First-principles data

HSE06 gives MgBeGe2As4 (space group I-42m) a magnetic moment per atom of 0.00 Bohr magnetons per atom.
r2SCAN gives YCrB4 (space group Pbam) a magnetic moment per atom of 0.00 Bohr magnetons per atom.
MGGAC gives Fe2Pt (space group C2/m) (pressurized to 9 GPa) a magnetic moment per atom of 2.04 Bohr magnetons per atom.
r2SCAN+rVV10 predicts that RbGdSiS4 (space group Pnma) has a magnetic moment per atom of 0.00 Bohr magnetons per atom.
r2SCAN gives Na2FeBr4 (space group Cmmm) (moments aligned in the same direction) a magnetic moment per atom of 0.57 Bohr magnetons per atom.
r2SCAN+D4 predicts that Li2Te2O5 (space group P21/c) has a magnetic moment per atom of 0.00 Bohr magnetons per atom.
r2SCAN gives K2CuVS4 (space group Fddd) a magnetic moment per atom of 0.00 Bohr magnetons per atom.
r2SCAN predicts that EuB12H12 (space group P31c) has a magnetic moment per atom of 0.28 Bohr magnetons per atom.
r2SCAN+U+rVV10 predicts that Cs3CoCl5 (space group I4/mcm) has a magnetic moment per atom of 0.33 Bohr magnetons per atom.
r2SCAN+U+rVV10 gives CsCo2PuBr8 (space group R-3) a magnetic moment per atom of 0.00 Bohr magnetons per atom.
r2SCAN+rVV10 predicts that ZrVSe4 (space group C2/m) has a magnetic moment per atom of 0.18 Bohr magnetons per atom.
r2SCAN gives Cs2CuSbO4 (space group P21/m) a magnetic moment per atom of 0.00 Bohr magnetons per atom.